Simulation summary

monoclinic C4H8N2O4 (C2/m), strained +2.4% in shear between [100] and [010]
functional: HSE06+BSE
binding energy of the lowest direct exciton: 2.839 eV
energy of the lowest bright exciton: 3.514 eV

tetragonal As4Pd3RhSr2 (P-4m2)
functional: r²SCAN
formation energy: -0.81 eV/atom

tetragonal BiCu3Se4 (I-42m), (0 0 1) surface, outermost layer half a plane of Cu, subsurface 2 Se
functional: r²SCAN
work function: 5.47 eV

tetragonal CrCu2Rb2S4 (P4_2/mcm)
functional: HSE06
theoretical band gap: 1.19 eV